Computed values

Task: estimate the r2SCAN meta-GGA result for β-mercury(II) sulfide in F-43m, cubic.
Answer: unit cell volume (Z = 4) 209.3 Å³

Task: estimate the r2SCAN meta-GGA result for KNbSe<sub>2</sub> in P6<sub>3</sub>/mmc, hexagonal.
Answer: cell volume (8 atoms) 183.6 Å³ and volume per atom 22.94 Å³

Q: What does r2SCAN meta-GGA give for LiEuTiO4 in Pbcm?
A: The unit cell volume (Z = 4) is 327.0 Å³.

Task: estimate the rVV10 result for ordered SnS<sub>0.25</sub>Se<sub>1.75</sub> in P3m1, trigonal.
Answer: conventional cell volume (12 atoms) 319.0 Å³

Task: estimate the r2SCAN meta-GGA result for MgZnO2 in Cmmm.
Answer: unit-cell volume 197.3 Å³ and number of atoms in the cell 16

Q: What does r2SCAN meta-GGA give for Zr4TiSi3 in I4/mcm?
A: The cell volume V is 593.6 Å³ and the number of formula units Z is 4.

Q: What does DFT (PBE) give for Rb2Sn2O3 in R-3m?
A: The unit cell volume (hexagonal axes, Z = 3) is 516.9 Å³ and the volume per atom is 24.61 Å³.

Task: estimate the DFT (PBE) result for LaIr<sub>2</sub>AlSi in I4mm, tetragonal.
Answer: cell volume (10 atoms) 184.7 Å³

Task: estimate the SevenNet-l3i5 (machine-learned potential) result for Hf<sub>2</sub>V<sub>2</sub>Si<sub>3</sub>Ge in Pm, monoclinic.
Answer: unit cell volume 125.9 Å³ and number of formula units Z 1

Q: What does DFT-LDA give for B<sub>2</sub>NSb in P-6m2, hexagonal?
A: The volume of the conventional unit cell (Z = 1) is 57.18 Å³.

Task: estimate the PET-OMAD-S (machine-learned potential) result for ScGa<sub>2</sub>BN<sub>4</sub> in Pm, monoclinic.
Answer: unit-cell volume 83.22 Å³ and number of formula units Z 1

Q: What does r2SCAN+rVV10 give for Y<sub>3</sub>Ag<sub>3</sub>ZrTe<sub>8</sub> in R-3m, rhombohedral?
A: The unit-cell volume (hexagonal axes) is 1355 Å³ and the number of formula units Z is 3.

Task: estimate the DFT (PBEsol) result for HgCu<sub>2</sub>SbS<sub>4</sub> in I-42m, tetragonal.
Answer: volume of the conventional unit cell 343.5 Å³ and number of formula units Z 2

Task: estimate the r2SCAN meta-GGA result for Zr<sub>3</sub>Mn<sub>8</sub>Zn in P3m1, trigonal.
Answer: unit cell volume 191.6 Å³, number of formula units Z 1 and volume per atom 15.97 Å³

Q: What does AM05 give for ordered Al<sub>0.5</sub>In<sub>0.5</sub>Se in P4/mmm, tetragonal?
A: The unit cell volume (4 atoms) is 89.59 Å³.

Task: estimate the GFN1-xTB (tight binding) result for In<sub>2</sub>Al<sub>3</sub>NP<sub>4</sub> in R3m, rhombohedral.
Answer: unit cell volume (hexagonal axes, Z = 3) 652.5 Å³

Task: estimate the HISS result for Mo<sub>8</sub>CuAg in P-1, triclinic.
Answer: unit cell volume (Z = 1) 152.5 Å³ and volume per atom 15.25 Å³

Task: estimate the r2SCAN+rVV10 result for C<sub>8</sub>H<sub>15</sub>N<sub>3</sub>O<sub>2</sub>S in P-1, triclinic.
Answer: cell volume V 500.0 Å³ and number of formula units Z 2

Q: What does PBE+U give for Li<sub>10</sub>CoSn<sub>3</sub>O<sub>12</sub> in C2, monoclinic?
A: The unit cell volume (52 atoms) is 513.2 Å³.

Q: What does HSE06 hybrid DFT give for rock-salt tantalum(IV) carbide?
A: The cell volume is 88.08 Å³, the number of formula units Z is 4 and the volume per atom is 11.01 Å³.

Q: What does r2SCAN meta-GGA give for AcH<sub>2</sub> (actinium dihydride) in Fm-3m, cubic?
A: The cell volume is 207.4 Å³, the number of formula units Z is 4 and the volume per atom is 17.28 Å³.

Q: What does r2SCAN meta-GGA give for Sr<sub>7</sub>Ge<sub>2</sub>Te<sub>2</sub>S<sub>7</sub> in Pmn2<sub>1</sub>, orthorhombic?
A: The unit-cell volume is 997.9 Å³, the number of formula units Z is 2 and the volume per atom is 27.72 Å³.

Q: What does r2SCAN+U+rVV10 give for Cs2SnVBr6 in Fm-3m?
A: The cell volume V is 1362 Å³ and the number of formula units Z is 4.

Task: estimate the PET-OMAD-S (machine-learned potential) result for PbZn<sub>3</sub>S<sub>4</sub> in R3m, rhombohedral.
Answer: conventional cell volume (hexagonal axes) 529.9 Å³, number of atoms in the cell 24 and volume per atom 22.08 Å³